LDA gives Ni4SiGe3 in Pm (+1.5% biaxial strain in the (010) plane) a DOS near EF (about ±0.2 eV) of 0.274 states/eV per atom and an average in-plane stress (tensile positive) of 2.730 GPa.
LDA predicts that MgAgInSn in P3m1, no. 156 has a DOS near EF (about ±0.2 eV) of 0.302 states/eV per atom and an average band velocity magnitude at EF of 9.346 10⁵ m/s.
WC gives the (001) surface plane of Ta₆WC₇ in C2/m, no. 12 (d_slab = 13.9 Å) a DOS near EF (about ±0.2 eV) of 0.315 states/eV per atom.
AM05 gives CuNi₃Au₃In₃ in P3m1, no. 156 a DOS near EF (about ±0.2 eV) of 0.471 states/eV per atom.
GGA-PBEsol predicts that YIn₂S₃ in P-3m1, no. 164 has a DOS near EF (about ±0.2 eV) of 0.377 states/eV per atom, an arithmetic mean of the Voigt and Reuss shear moduli of 22.61 GPa, a modulus of elasticity (Hill average) of 58.87 GPa, a C11 of 78.57 GPa, a C12 of 26.42 GPa and a C13 of 37.10 GPa.
r²SCAN gives the (110) surface plane of BaSr₂Zn in P4mm, no. 99 (d_slab = 5.7 Å) a DOS near EF (about ±0.2 eV) of 1.094 states/eV per atom.
HSE gives WIr5Al4 in P4/mmm a DOS near EF (about ±0.2 eV) of 0.105 states/eV per atom.
HSE predicts that IrCu₃ in Pm-3m, no. 221 (remark: doubtful) has a DOS near EF (about ±0.2 eV) of 0.553 states/eV per atom.
r²SCAN gives PdZnIn₄ in P4/mmm, no. 123 a DOS near EF (about ±0.2 eV) of 0.341 states/eV per atom.
HISS+SOC gives a thin film exposing the (101) face of Sc₂O (around 12 angstroms thick, outermost scandium swapped out for lanthanum) a DOS near EF (about ±0.2 eV) of 0.504 states/eV per atom.
r²SCAN predicts that PdNi2 in P-3m1 has a DOS near EF (about ±0.2 eV) of 1.009 states/eV per atom, a spin polarization P close to the Fermi level of -66.78 % and a largest atomic spin magnetic moment of 0.946 μ_B.
r2SCAN+D3(BJ)-ATM predicts that TiMo₃ in P4/mmm, no. 123 has a DOS near EF (about ±0.2 eV) of 0.762 states/eV per atom, an average band velocity magnitude at EF of 5.691 10⁵ m/s, a Drude plasma energy ħω_p averaged over directions of 7.557 eV, a Drude plasma frequency for light polarized in the basal plane of 7.506 eV, a bare c-axis plasma frequency ωp,c of 7.658 eV and a directionally averaged resistivity–mean free path product of 6.371 10⁻¹⁶ Ω m².